Calculated properties

r2SCAN gives an Ag-for-Hg substitution in Zn2HgS2Se (P3m1) (1 of 4 replaced) (remark: doubtful: the moment doesn't fit the electron count, so bands are partly filled on this k-mesh) a net μ_spin per cell of 0.556 Bohr magnetons and a highest spin magnetic moment among all atomic sites of 0.090 Bohr magnetons.